- calcium nitride (Ca3N2) (P-3m1), (0001) face: r2SCAN meta-GGA surface energy σ 0.36 J m⁻²
- ordered Ge0.625Si0.375(310) slab (P-43m): r2SCAN meta-GGA surface energy σ 1.33 J m⁻²
- TiW2Mn (F-43m), (110) surface, 4.3 Å film: optB86b-vdW (remark: doubtful: it includes the strain energy of another functional's geometry) surface energy σ 3.03 J m⁻²
- Sr3SbBO3 (P63/mmc), (11-28) surface: r2SCAN meta-GGA surface energy σ 0.83 J m⁻²
- Y2AlGe3 (Pnma), (101) surface, ending in Y over Al and Ge: r2SCAN meta-GGA surface energy σ 0.89 J m⁻²
- SrCa2Ru2O7 (Cmc21), (100) surface: r2SCAN+rVV10 surface energy σ 1.07 J m⁻²
- YB2C2(001) slab (P4/mbm): r2SCAN+rVV10 surface energy σ 2.00 J m⁻²
- intermetallic CaMg8Pd4(111) slab (I4/mmm): r2SCAN meta-GGA surface energy σ 1.01 J m⁻²